Computed values

1. Na12Sr2Ca(CN2)9 (P-3m1, trigonal): r2SCAN unit cell volume (42 atoms) 591.4 Å³
2. Li4NdPt2 (P42/mnm, tetragonal): PBEsol conventional cell volume 236.6 Å³, number of atoms in the cell 14
3. wurtzite CuCl (P63mc): vdW-DF volume of the conventional unit cell 88.90 Å³, number of atoms in the cell 4
4. Ag2CrO2 (P-3m1, trigonal): HSE06 volume of the conventional unit cell 65.80 Å³, number of atoms in the cell 5
5. In2AlNAs2 (I-4m2, tetragonal): PET-MAD-S 1.6 (machine-learned potential) cell volume V 261.3 Å³, number of formula units Z 2
6. rock-salt MgSe (Fm-3m): PBEsol cell volume V 161.9 Å³, number of atoms in the cell 8
7. MgPdV2O6 (C2/c, monoclinic): r2SCAN+U unit cell volume 448.8 Å³, number of formula units Z 4
8. ScCu2InO4 (P-3m1, trigonal): PBEsol cell volume V 104.2 Å³, number of atoms in the cell 8
9. CsMnCrBr6 (P63/mmc): r2SCAN volume of the conventional unit cell 566.6 Å³, number of formula units Z 2
10. Mg4Hg2SeSTe4 (C2, monoclinic): PET-OMat-S (machine-learned potential) volume of the conventional unit cell (Z = 2) 770.2 Å³, volume per atom 32.09 Å³
11. VNbCSi (R3m): PBEsol unit cell volume (hexagonal axes) 151.8 Å³, number of formula units Z 3
12. TaFeIr6 (Pmma, orthorhombic): PBEsol (remark: not the ground state) conventional cell volume 226.2 Å³, number of atoms in the cell 16
13. K2Cu2(SeO3)3 (P21/c, monoclinic): r2SCAN+U conventional cell volume 925.4 Å³, number of formula units Z 4
14. SrMnRuAs2 (I-4m2): r2SCAN cell volume 200.4 Å³, number of formula units Z 2, volume per atom 20.04 Å³
15. Fe3GaN (Cmcm, orthorhombic): MACE-MPA-0 (machine-learned potential) unit-cell volume (Z = 4) 214.6 Å³
16. TiMoInC (P-6m2, hexagonal): PBEsol unit cell volume (Z = 2) 114.7 Å³